Within r²SCAN, ZnCu2GeTeS3 [Cm, no. 8] is found to have an elastic constant C46 of -0.9 GPa.